Sr2CuZn4Ga3 [P-4m2] was studied in DFT (r2SCAN), where its shortest Cu–Zn distance equals 2.51 Å, its shortest Zn–Ga distance equals 2.51 Å and its shortest Sr–Ga distance equals 3.32 Å.